- monoclinic Ta2NbCN2 in Pm: r2SCAN+SOC cell volume V 69.97 Å³, number of formula units Z 1
- triclinic ordered Hf0.5Ti0.5Se2 in P-1: r2SCAN+D3(BJ) unit cell volume (12 atoms) 282.7 Å³